{"compound": "orthorhombic FeB", "space_group": "Pnma", "method": "PBEsol+DMFT", "Sommerfeld coefficient γ [mJ/(mol K²)]": 22.24, "experiment": "Sommerfeld coefficient 10.33 mJ/(mol K²)"}
{"compound": "tetragonal Rh2TaMg(110) surface", "space_group": "P4/mmm", "system": "slab thickness = 4.3 Å", "method": "PBEsol+DMFT", "Sommerfeld coefficient γ [mJ/(mol K²)]": 7.292}
{"compound": "tetragonal In4AgNi", "space_group": "P4/mmm", "method": "PBEsol+DMFT", "Sommerfeld coefficient γ [mJ/(mol K²)]": 5.652}
{"compound": "RuIr3", "space_group": "Pm-3m", "system": "(111) surface, 4.4 Å film", "method": "PBEsol+DMFT", "Sommerfeld coefficient γ [mJ/(mol K²)]": 15.144}
{"compound": "tetragonal PdPt4MgSb", "space_group": "P4/mmm", "system": "+1.5% biaxial (001) strain at constant perpendicular cell length", "method": "PBEsol+DMFT", "Sommerfeld coefficient γ [mJ/(mol K²)]": 5.439}
{"compound": "hexagonal Fe3W2P", "space_group": "P63/mmc", "method": "PBEsol+DMFT", "Sommerfeld coefficient γ [mJ/(mol K²)]": 50.322}
{"compound": "cubic SnAlFe6C2", "space_group": "Fm-3m", "method": "PBEsol+DMFT", "Sommerfeld coefficient γ [mJ/(mol K²)]": 117.6}
{"compound": "orthorhombic V3C2N", "space_group": "Immm", "method": "PBEsol+DMFT", "Sommerfeld coefficient γ [mJ/(mol K²)]": 11.574}
{"compound": "orthorhombic CuAgO2", "space_group": "Pmmm", "method": "PBEsol+DMFT", "Sommerfeld coefficient γ [mJ/(mol K²)]": 11.552}
{"compound": "tetragonal Ru2LaMgGe2", "space_group": "P4mm", "method": "PBEsol+DMFT", "Sommerfeld coefficient γ [mJ/(mol K²)]": 5.958}
{"compound": "Ca2Rh3Pt", "space_group": "R-3m", "system": "at 2.5 GPa", "method": "PBEsol+DMFT", "Sommerfeld coefficient γ [mJ/(mol K²)]": 11.856}
{"compound": "tetragonal Au4Nb", "space_group": "I4/m", "method": "PBEsol+DMFT", "Sommerfeld coefficient γ [mJ/(mol K²)]": 15.115}
{"compound": "D019 Ir3Mo", "system": "-1.5% [1-100] uniaxial strain", "method": "PBEsol+DMFT", "Sommerfeld coefficient γ [mJ/(mol K²)]": 7.136}
{"compound": "WRh", "space_group": "P4/mmm", "system": "(110) surface, 11.6 Å film", "method": "PBEsol+DMFT", "Sommerfeld coefficient γ [mJ/(mol K²)]": 4.132}
{"compound": "monoclinic TiTe2", "space_group": "C2/m", "method": "PBEsol+DMFT", "Sommerfeld coefficient γ [mJ/(mol K²)]": 3.912}
{"compound": "trigonal Co2Ag2In3Sb3", "space_group": "P3m1", "system": "-3.6% [1-100] uniaxial strain", "method": "PBEsol+DMFT", "Sommerfeld coefficient γ [mJ/(mol K²)]": 14.94}
{"compound": "tetragonal Cu2YO4", "space_group": "I41/a", "system": "-1.5% (001) biaxial strain", "method": "PBEsol+DMFT", "Sommerfeld coefficient γ [mJ/(mol K²)]": 19.271}
{"compound": "tetragonal Cu3BS4", "space_group": "I-42m", "method": "PBEsol+DMFT", "Sommerfeld coefficient γ [mJ/(mol K²)]": 11.776}
{"compound": "WTi2IrO8", "space_group": "Cmm2", "system": "at 20 GPa", "method": "PBEsol+DMFT", "Sommerfeld coefficient γ [mJ/(mol K²)]": 7.09}
{"compound": "BaRhGa3", "space_group": "I4mm", "method": "PBEsol+DMFT", "Sommerfeld coefficient γ [mJ/(mol K²)]": 7.700}
{"compound": "cubic Ir3Co", "space_group": "Pm-3m", "system": "-2.4% (001) biaxial strain", "method": "PBEsol+DMFT", "Sommerfeld coefficient γ [mJ/(mol K²)]": 16.216}
{"compound": "orthorhombic Co5Cu", "space_group": "Cmmm", "system": "+0.75% (100) biaxial strain", "method": "PBEsol+DMFT", "Sommerfeld coefficient γ [mJ/(mol K²)]": 171.72}
{"compound": "hexagonal RuTa2N", "space_group": "P-6m2", "method": "PBEsol+DMFT", "Sommerfeld coefficient γ [mJ/(mol K²)]": 10.484}
{"compound": "Ti5NbCo4", "space_group": "P4/mmm", "method": "PBEsol+DMFT", "Sommerfeld coefficient γ [mJ/(mol K²)]": 46.98}